formula; symmetry; case; theory; remark; result; expt.
rutile SnO2; P42/mnm; at 15 GPa; PBEsol; -; calculated minimum direct band gap 1.611 eV; SnO2 (P42/mnm) at ambient pressure: band gap = 3.6 eV (bulk)
tetragonal Hf2Pd2Au2InAl; #115; -; r2SCAN; -; "spectral extent of optical hyperbolicity 0.00 eV; average interband ε₂ between 800 and 2500 nm 27"; -
K4(H2P2O7)2·H2O; C2/c; -; r2SCAN; -; "hole effective mass along the c axis 7.2 m_e; hole effective mass along [010] 9.8 m_e"; -
monoclinic NiAuZn3; #11; -; r2SCAN; -; "real part ε_1 of the complex permittivity for 633 nm light -6.4; imaginary part of the dielectric constant at a wavelength of 633 nm 18"; -
Mo(111) contact to GaSe monolayer; -; -; r2SCAN+rVV10 with HSE06 band edges; this method failed a lab check: a barrier's change between two contacts, against spectra; "Schottky barrier to the conduction band 0.985 eV; Schottky barrier to the valence band 2.003 eV"; -
orthorhombic AgSb5O13; #63; -; r2SCAN; -; "44 component of the elastic stiffness tensor in Voigt notation 47.9 GPa; 55 component of the elastic stiffness tensor in Voigt notation 26.0 GPa; 66 component of the elastic stiffness tensor in Voigt notation 41.5 GPa"; -
AuGa2 on SiGe(110); -; -; r2SCAN with HSE06 band edges; this method failed its lab check; "Schottky barrier to the conduction band 0.80 eV; Schottky barrier to the valence band 0.23 eV"; -
TaPt3–AlGaAs2(110) interface; -; -; r2SCAN; -; interface energy per unit area 0.93 J m-2; -
monoclinic Ba2Ca(HPO4)2(H2PO4)2; #14; -; r2SCAN; -; "band gap pressure coefficient 106 meV/GPa; calculated volume deformation potential of the band gap a_V -5.74 eV; calculated derivative of the smallest direct gap with respect to ln V -5.83 eV; bulk modulus of elasticity 54.1 GPa"; -
monoclinic Ag2MgGeS4; #7; -; an optimally tuned hybrid with spin-orbit coupling; -; calculated band gap 3.12 eV; -
P63/mmc InGaO3(11-20) on F-43m InP(110); -; -; r2SCAN+rVV10; -; "work of separation (WoS) 1.27 J m-2; shortest nearest-neighbor distance across the interface 2.10 Å; interface dipole potential step ΔV -0.300 eV"; -
melt-quenched amorphous Ge18Se48Te34; -; -; r2SCAN+rVV10; "a learned potential made the glass; its conductivities tend to be high"; "k_min(300 K) in the Cahill-Pohl model 0.23 W m-1 K-1; high-temperature limit of the Cahill-Pohl minimum thermal conductivity 0.23 W m-1 K-1; v_L 2.09 km s⁻¹; transverse acoustic velocity 1.13 km s⁻¹"; -
orthorhombic InAlS3; #36; evaluated at temperature T = 300 K; r2SCAN+rVV10; -; "lattice thermal conductivity along the a axis 8.1 W m-1 K-1; lattice thermal conductivity along the b axis 1.4 W m-1 K-1; lattice thermal conductivity along [001] 7.1 W m-1 K-1"; -
trigonal Ca2PdGa6; #164; -; r2SCAN; -; "CIELAB lightness L* 85; CIELAB a* 0.00; yellowness (b*) 7; chroma in the CIE L*a*b* colour space 7"; -
triclinic Mn3Co; #2; -; r2SCAN; metallic, and in good metals electrons carry most of the heat; "B/G 1.66; P-wave velocity V_P 5.14 km s⁻¹; speed of sound (transverse waves) 2.97 km s⁻¹; Debye sound velocity v_D 3.30 km s⁻¹; characteristic Debye temperature Θ 418 K; glass limit of κ_lat 1.1 W m-1 K-1"; -
triclinic Pm6CrSi2S14; #1; -; HSE06; 4f levels left out; calculated minimum vertical gap between the valence and conduction bands 1.61 eV; -